Computed values

* ordered Ba0.5Sr0.5LaSe2 (P2/m): r2SCAN+rVV10 energy above the hull (EAH) 46 meV per atom, cohesive energy of the solid 5.22 eV per atom, DOS at E_F 0.44 per eV per atom, unrenormalised electronic heat capacity coefficient 4.12 mJ/(mol K²), ρ_calc 5.62 g cm⁻³
* Ta2VFe3 (P63/mmc): PBEsol+DMFT Sommerfeld coefficient γ 29.532 mJ/(mol K²)
* Al2CO (R-3m): r²SCAN vibrational entropy at 50 K 0.4 J/(mol K), vibrational entropy at 100 K 5.6 J/(mol K), vibrational entropy at 200 K 26.0 J/(mol K), vibrational entropy at 298 K 48.4 J/(mol K), vibrational entropy at 600 K 103.2 J/(mol K), vibrational entropy at 1000 K 150.4 J/(mol K)
* DyNi4P2 (P42/mnm): r²SCAN energy above the hull (EAH) 7 meV per atom, DOS at E_F 0.71 per eV per atom, unrenormalised electronic heat capacity coefficient 11.76 mJ/(mol K²), ρ_calc 8.59 g cm⁻³
* Zr2CrAg (P4/mmm): PBEsol+DMFT Sommerfeld coefficient γ 12.520 mJ/(mol K²)
* Zr2Mn2C3 (C2/m): r²SCAN energy above the hull (EAH) 64 meV per atom, cohesive energy of the solid 6.35 eV per atom, DOS at E_F 0.09 per eV per atom, unrenormalised electronic heat capacity coefficient 1.54 mJ/(mol K²), ρ_calc 6.35 g cm⁻³
* Hf2CrMn (Fm-3m), -1% uniaxial strain along [111]: PBEsol+DMFT Sommerfeld coefficient γ 42.28 mJ/(mol K²)
* ordered Ba1.5Sr0.5LaTe3 (C2/m): r2SCAN+rVV10 energy above the hull (EAH) 28 meV per atom, cohesive energy of the solid 4.66 eV per atom, DOS at E_F 0.40 per eV per atom, unrenormalised electronic heat capacity coefficient 5.58 mJ/(mol K²), ρ_calc 5.58 g cm⁻³, ΔH_f (incl. SOC) -1.976 eV per atom